{"compound": "Sb2Te2S", "space_group": "R-3m", "method": "hybrid DFT (HSE06)", "assured density-of-states mass of the electrons in HSE06 [mₑ]": 0.47, "least vertical distance from the electrons' band to the next, near its edge, in HSE06, up to 5 eV [eV]": 0.38, "mean electron mass within the layers in HSE06 [mₑ]": 0.14}